r²SCAN+rVV10 gives monoclinic Bi2DySe6Tl3 (C2/m) a unit cell volume (Z = 2) of 700.3 Å³ and a volume per atom of 29.18 Å³. PET-MAD-S 1.6 (machine-learned potential) predicts that tetragonal AgBaGeZn2 (I4mm) has a unit cell volume (Z = 2) of 223.6 Å³. r²SCAN+U+rVV10 gives Tl3Ni2MnCl9 (R-3m) a cell volume V (hexagonal axes, Z = 3) of 1066 Å³. MACE-MPA-0 (machine-learned potential) predicts that Ti3Mn2Pd (P4/mmm) has a unit cell volume of 83.51 Å³ and a number of atoms in the cell of 6. BEEF-vdW predicts that cubic CrMo2W (F-43m) has a conventional cell volume (16 atoms) of 239.1 Å³ and a volume per atom of 14.94 Å³. MACE-MPA-0+D3(BJ) (machine-learned potential) gives monoclinic Ge5HfN4O6 (Cm) a unit cell volume of 366.7 Å³ and a number of formula units Z of 2. SevenNet-0 (machine-learned potential) gives rhombohedral KNbSe3 (R3m) a conventional cell volume (hexagonal axes) of 424.2 Å³ and a number of formula units Z of 3. MACE-MPA-0 (machine-learned potential) predicts that rhombohedral Cd5SSeTe3 (R3m) has a volume of the conventional unit cell (hexagonal axes) of 998.2 Å³ and a number of atoms in the cell of 30. r²SCAN predicts that Cs2LuAlO4 (P21) has a unit cell volume of 318.1 Å³ and a number of atoms in the cell of 16. rev-vdW-DF2 predicts that TiMo2TaS8 (P-6m2) has a volume of the unit cell (Z = 1) of 222.0 Å³ and a volume per atom of 18.50 Å³. SevenNet-l3i5 (machine-learned potential) predicts that monoclinic Cu2Ga2Se3Te (C2) has a cell volume of 383.1 Å³ and a number of atoms in the cell of 16. SevenNet-l3i5+D3(BJ) (machine-learned potential) predicts that trigonal AsHgO6Sb (P312) has a volume of the unit cell (9 atoms) of 114.5 Å³. PBEsol gives orthorhombic In4IrRhSr2 (Amm2) a unit cell volume (Z = 2) of 374.2 Å³. PBEsol predicts that rhombohedral As4Ga3In2Sb (R3m) has a volume of the conventional unit cell (hexagonal axes) of 783.6 Å³ and a number of formula units Z of 3. PET-OMat-S (machine-learned potential) gives tetragonal CoCuNi (I4mm) a cell volume (6 atoms) of 66.87 Å³. LDA predicts that trigonal IrOPb6 (P-31m) has a conventional cell volume (8 atoms) of 202.3 Å³.